NiAl4 intermetallic (R-3m, rhombohedral), lattice fixed to that of AgAl4 | DFT-PBEsol | lowest zone-center optical phonon frequency (negative if imaginary): 70.17 cm⁻¹
mercury cadmium tin telluride HgCd2Sn2Te5 (Imm2, orthorhombic), lattice fixed to that of HgPb2Sn2Te5 | DFT-PBEsol | lowest zone-center optical phonon frequency (negative if imaginary): 13.68 cm⁻¹
In3Ga2P2Bi3 (C2, monoclinic) | DFT-PBEsol | lowest zone-center optical phonon frequency (negative if imaginary): 39.95 cm⁻¹
YScAu2Ge2 (P3m1), +1.6% biaxial strain in the (0001) plane, other dimensions held | PET-OMat-S (machine-learned potential) | lowest zone-center optical phonon frequency (negative if imaginary): 59.25 cm⁻¹
GaAl4As2N3 (C2, monoclinic) | PET-OMAD-S (machine-learned potential) | lowest zone-center optical phonon frequency (negative if imaginary): 135.4 cm⁻¹
ErAl2 (erbium dialuminide) (P6/mmm, hexagonal) | DFT-r2SCAN | lowest zone-center optical phonon frequency (negative if imaginary): 165.9 cm⁻¹
indium gallium aluminum oxide InGaAl2O6 (Cm, monoclinic) | DFT-r2SCAN | lowest zone-center optical phonon frequency (negative if imaginary): 70.10 cm⁻¹ | ε∞ (isotropic average): 3.605 | polarization-averaged long-wavelength refractive index: 1.899
WPt3Ni intermetallic (C2/c, monoclinic) | SevenNet-0 (machine-learned potential) | lowest zone-center optical phonon frequency (negative if imaginary): 17.76 cm⁻¹
copper cadmium fluoride CuCdF5 (C2/m, monoclinic) | SevenNet-0 (machine-learned potential) | lowest zone-center optical phonon frequency (negative if imaginary): 78.14 cm⁻¹
LaAgZn2 intermetallic (F-43m, cubic) | DFT-HSE06 | lowest zone-center optical phonon frequency (negative if imaginary): 82.22 cm⁻¹
YBaCuFeO5 (P4mm, tetragonal), +1% uniaxial strain parallel to [001] | PET-OMat-S (machine-learned potential) (remark: not the ground state) | lowest zone-center optical phonon frequency (negative if imaginary): 83.82 cm⁻¹
PtSSe (C2/m, monoclinic) | rVV10 | lowest zone-center optical phonon frequency (negative if imaginary): 93.64 cm⁻¹